Within DFT (PBEsol), cubic cesium hexachlorogermanate [No. 225] is found to have a heat of formation of -1.49 eV per atom. Experiment gives it a formation enthalpy of -1451 kJ/mol (single crystal, 298 K).
orthorhombic HfZrNb2N4 [No. 25] (1/1 superlattice) was studied in DFT (PBE), where its heat of formation equals -1.39 eV per atom.
orthorhombic Li5SiP3 [No. 44] was studied in LAK, where its heat of formation equals -0.68 eV per atom.
trigonal HfOs2P2 [No. 164] was studied in DFT (r2SCAN), where its heat of formation equals -0.63 eV per atom.
monoclinic MnV2O5 [No. 9] was studied in r2SCAN+U, where its heat of formation equals -2.36 eV per atom.
Within r2SCAN+rVV10, SrFeSi [P4/nmm] is found to have a heat of formation of -0.27 eV per atom.
Within rev-vdW-DF2, tetragonal KInI2 [No. 123] is found to have a heat of formation of -0.96 eV per atom.
Within DFT (r2SCAN), cubic sodium hexafluoroantimonate(V) [No. 225] is found to have a heat of formation of -2.72 eV per atom. Experiment gives it a formation enthalpy of -2060 kJ/mol (298 K).